[r2SCAN+rVV10] Cs2LiAmBr6 (Fm-3m): Am-projected spin moment magnitude from a calculation with spin-orbit coupling = 5.63 μ_B, spin contribution to the total magnetic moment with SOC = 5.84 μB per formula unit